Simulation summary

Compound, Space group, Functional, Formation energy from the elements [eV/atom]
La2Ir3ZnSb4, P-4m2, r2SCAN, -0.72